Computed values

When BaY2Te4 (Pnma) is calculated with r2SCAN+rVV10, the total spin moment is 0.00 μB per formula unit. We ran GGA-PBE on CeOs4Zr (P-3m1) and found that its magnetic moment is 0.00 μB/formula unit. When LaFeIrO6 (P21/m) is calculated with r2SCAN+U, the net magnetic moment is 0.00 μB/formula unit. We ran r²SCAN on Be4C4LaLi (P4/mmm) and found that its total magnetic moment per formula unit is 0.00 μB. We ran r2SCAN+rVV10 on CeCs3Pu2Se6 (C2/m) and found that its total magnetic moment is 11.00 μB per formula unit. When Ca2CoO6V (P2_1/m) is calculated with r2SCAN+U, the total magnetic moment is 0.00 μB/formula unit. We ran r²SCAN on AlFe2W (Fm-3m) (remark: other calculations of this phase find no net moment) and found that its net moment per formula unit is 0.94 μB. We ran r²SCAN on CeRuSi3 (I4mm) (remark: the magnetic order is undecided) and found that its total magnetic moment is 0.71 μB/formula unit.